According to r²SCAN, Ag₂F₃ in #167 has a wavelength at the reflectance minimum of 480 nm and a reflectance at the dip of 1 %.

According to r²SCAN, Sr₂Ni₄GeSb₃ in #115 has a wavelength at the reflectance minimum of 470 nm and a reflectance at the dip of 30 %.

At the r²SCAN level, MgPd2Al2 in P4/mbm shows a wavelength at the reflectance minimum of 670 nm and a reflectance at the dip of 51 %.

At the r²SCAN level, Cu₃TiS₄ in #215 shows a wavelength at the reflectance minimum of 560 nm and a reflectance at the dip of 31 %.

According to r²SCAN, CaTiPd2 in P4/mmm has a wavelength at the reflectance minimum of 410 nm and a reflectance at the dip of 33 %.

At the r²SCAN level, MnNiRhIn in #216 shows a wavelength at the reflectance minimum of 410 nm and a reflectance at the dip of 36 %.

At the r²SCAN level, CaRhPN in #129 shows a wavelength at the reflectance minimum of 630 nm and a reflectance at the dip of 20 %.

According to r²SCAN, NbPt₈ in #139 has a wavelength at the reflectance minimum of 600 nm and a reflectance at the dip of 63 %.

According to r²SCAN, Nd₂Zn₁₇ in #166 has a wavelength at the reflectance minimum of 560 nm and a reflectance at the dip of 59 %.

At the r²SCAN level, CaNiCuGa₂ in #119 shows a wavelength at the reflectance minimum of 630 nm and a reflectance at the dip of 51 %.

At the r²SCAN level, LaPd7Bi2 in I4/mmm shows a wavelength at the reflectance minimum of 740 nm and a reflectance at the dip of 50 %.

According to r²SCAN, LaYCo₄B₄ in #123 has a wavelength at the reflectance minimum of 410 nm and a reflectance at the dip of 36 %.

At the r2SCAN+rVV10 level, MnH₂Te₂ in #12 shows a wavelength at the reflectance minimum of 450 nm and a reflectance at the dip of 26 %.

According to r²SCAN, HfZr₃As₄ in #156 has a wavelength at the reflectance minimum of 440 nm and a reflectance at the dip of 38 %.

According to r²SCAN, Zr₂Ni₃AuAl₂ in #156 has a wavelength at the reflectance minimum of 720 nm and a reflectance at the dip of 37 %.

According to r²SCAN, Ti₂VGa in #123 has a wavelength at the reflectance minimum of 510 nm and a reflectance at the dip of 50 %.

At the r²SCAN level, ScPt12Sn3 in P4/mmm shows a wavelength at the reflectance minimum of 740 nm and a reflectance at the dip of 55 %.

According to r²SCAN, Ti₂NiIrCu₂Ga₂ in #115 has a wavelength at the reflectance minimum of 450 nm and a reflectance at the dip of 44 %.

According to r2SCAN+rVV10, HfZrBi₄ in #97 has a wavelength at the reflectance minimum of 740 nm and a reflectance at the dip of 54 %.

At the r²SCAN level, Tb in Im-3m shows a wavelength at the reflectance minimum of 670 nm and a reflectance at the dip of 46 %.

At the r²SCAN level, MgZn in #65 shows a wavelength at the reflectance minimum of 520 nm and a reflectance at the dip of 79 %.

At the r²SCAN level, La₂PtCu in #26 shows a wavelength at the reflectance minimum of 440 nm and a reflectance at the dip of 39 %.

According to r²SCAN, Ni₅PtAl₆ in #65 has a wavelength at the reflectance minimum of 620 nm and a reflectance at the dip of 33 %.

At the r²SCAN level, BaYAu2 in P4/mmm shows a wavelength at the reflectance minimum of 550 nm and a reflectance at the dip of 33 %.